Within r²SCAN+rVV10, Na2AuAs (Cmcm, orthorhombic) is found to have a cell volume per atom of 22.0 Å3/atom.
NH4Ni(HCO2)Cl2 (C2/c, monoclinic) was studied in r²SCAN+U+rVV10, where its F_vib including zero-point energy at 50 K equals 179 meV atom⁻¹, its F_vib including zero-point energy at 100 K equals 178 meV atom⁻¹, its F_vib including zero-point energy at 200 K equals 169 meV atom⁻¹, its F_vib including zero-point energy at 298 K equals 154 meV atom⁻¹, its F_vib including zero-point energy at 600 K equals 84 meV atom⁻¹ and its F_vib including zero-point energy at 1000 K equals -51 meV atom⁻¹.
amorphous Si80Ti20 oxide was studied in r²SCAN+rVV10 (remark: a learned potential made the glass; the cells have voids), where its Cahill-Pohl lower limit to the thermal conductivity at room temperature equals 0.99 W m⁻¹ K⁻¹, its Cahill minimum lattice thermal conductivity κ_min at high temperature equals 1.1 W m⁻¹ K⁻¹, its longitudinal acoustic velocity equals 5.46 km/s and its transverse acoustic velocity equals 3.27 km/s.
Nb2Ni3Si (R-3m, rhombohedral) was studied in DFT-r2SCAN (remark: metallic, and in good metals electrons carry most of the heat), where its B/G ratio equals 1.82, its P-wave velocity V_P equals 6.81 km/s, its transverse sound velocity equals 3.84 km/s, its v_m equals 4.27 km/s, its characteristic Debye temperature Θ equals 542 K and its lower limit of lattice thermal conductivity equals 1.5 W m⁻¹ K⁻¹.